Calculated properties

| formula | symmetry | theory | remark | result |
|---|---|---|---|---|
| KMnScF6 | P-31c | r2SCAN+U | - | m(Mn) 4.28 Bohr magnetons |
| Sc6Sb2As3Te | C2/m, #12 | DFT (r2SCAN) | - | 5p orbital population per Te atom (occupied states) 4.7; normalized first moment of the occupied Te 5p projected density of states about E_F -4.00 eV |
| RhSb | P63/mmc, #194 | HISS | - | lowest zone-centre optic mode frequency (negative when imaginary) 111.6 1/cm |
| CaSn3Br8 | R-3m, #166 | r2SCAN+rVV10 | - | in-plane (ab) hole effective mass 1.1 m₀; hole mass parallel to the c-axis 1.6 m₀ |
| Ti2Ni2InSb | I-42d | r2SCAN with spin–orbit coupling | The undoped crystal's own electrons and holes change the coefficient by 10 μV/K or more up to 10¹⁹ per cm³ at 600 K and up to 10²⁰ at 900 K, and the second set's often at heavier doping and lower temperature too. Those values, of which some even have their sign reversed, hang on the gap, and on giving electrons and holes the same relaxation time. HSE06 gives these bands a gap of 0.60 eV | Seebeck coefficient at zero doping and T = 300 K -223 μV K⁻¹; Seebeck coefficient at zero doping and T = 600 K -142 μV K⁻¹; Seebeck coefficient at zero doping and T = 900 K -130 μV K⁻¹ |
| Mn2GeSe5 | P-1 | r2SCAN+rVV10 | - | calculated band-gap energy 0.0 eV |
| NiZnGa4 | P4/mcc, #124 | DFT (r2SCAN) | - | electric field gradient V_zz at Ni -3.09 ×10²¹ V/m²; electric field gradient asymmetry η at the nickel nucleus 0.00; magnitude of e²qQ/h at the Ni site 12.1 MHz; frequency of the uppermost Ni NQR line 6.05 MHz; electric field gradient V_zz at Zn -1.50 ×10²¹ V/m²; electric field gradient asymmetry η at the zinc nucleus 0.00 |
| K8As2Po | Immm, #71 | r2SCAN+rVV10 | - | mean Bader basin volume V_Bader of K 24.8 Å³; mean Bader basin volume V_Bader of As 62.0 Å³; mean Bader basin volume V_Bader of Po 71.1 Å³ |
| Rb3Ce2InSe6 | C2/m, #12 | r2SCAN+rVV10 shifted to the HSE06 gap | - | calculated excess of the optical onset over the energy gap 1.65 eV; direct optical absorption onset E_onset at 10 μm⁻¹ 4.16 eV; optical absorption coefficient for vertical transitions at a wavelength of 589 nm 0.00 per μm; limiting efficiency of a 0.5-micrometre-thick solar cell based on the direct absorption spectrum 4.6 % |
| Bi3O3S | R-3, #148 | DFT (r2SCAN) | - | 3p orbital population per S atom (occupied states) 4.7; normalized first moment of the occupied S 3p projected density of states about E_F -3.44 eV |
| CaAgSb | P63mc, #186 | DFT (r2SCAN) | - | lowest zone-centre optic mode frequency (negative when imaginary) 63.03 1/cm |
| YSc2Rh3 | P4/mmm, #123 | DFT (r2SCAN) | - | partial DOS of Y 4d states at E_F per eV and Y atom 0.32; partial DOS of Sc 3d states at E_F per eV and Sc atom 0.25; partial DOS of Rh 4d states at E_F per eV and Rh atom 0.29 |